Compound & Symmetry & Functional & Softest optical mode frequency at q = 0 (negative if unstable) [1/cm] \\
\hline
BeHgGe₂As₄ & I4̄2m, no. 121 & PET-OMat-S (machine-learned potential) & 49.80 \\